Computed values

Calculations on NaPaSe2 (R-3m) with r²SCAN+rVV10 yield a unscreened plasma energy of free electrons of 1.17 eV, a lowest plasmon of 15.04 eV, a sunlight absorbed by an opaque piece of 73 %, a daylight through a 10 nm film of 80 % and a mean interband ε2 from 800 to 2500 nm of 9.6. With DFT-r2SCAN, we obtain for Sr2ScAu3Sn4 (P-4m2) a unscreened plasma energy of free electrons of 3.71 eV, a least unscreened plasma energy over polarisations of 1.51 eV, a lowest plasmon of 12.06 eV, a plasmonic quality −ε1/ε2 at 633 nm of 0.04, a sunlight absorbed by an opaque piece of 46 % and a daylight through a 10 nm film of 31 %.